Within r²SCAN, Ta4Pt5Ge5 (space group I-4) is found to have a unit cell volume (Z = 2) of 540.1 Å³ and a volume per atom of 19.29 Å³.

NiLa3O (space group Pm-3m) was studied in SevenNet-l3i5 (machine-learned potential), where its unit cell volume (5 atoms) equals 128.8 Å³.

Within PBEsol, TaVN2 (space group P-6) is found to have a unit cell volume of 123.6 Å³, a number of atoms in the cell of 12 and a volume per atom of 10.30 Å³.

Within r²SCAN, Li2SiO3 (space group C2/m) is found to have a unit cell volume of 179.8 Å³ and a number of formula units Z of 4.